Simulation summary

tetragonal InAuMg2Ba (space group I4mm, No. 107) by r2SCAN → width of the energy range where the principal components of Re ε differ in sign 0.00 eV, mean imaginary dielectric constant ε₂ due to interband transitions at wavelengths of 800 to 2500 nm 29
tetragonal La2GeMoO8 (space group I-4, No. 82), (001) in-plane biaxial strain of +1.6% by r2SCAN → wavenumber of the lowest-lying optical phonon at the Brillouin zone centre (negative if imaginary) 87.85 cm^-1, mean clamped-ion dielectric constant 4.274, n∞ (orientational average) 2.067, ne − no -0.051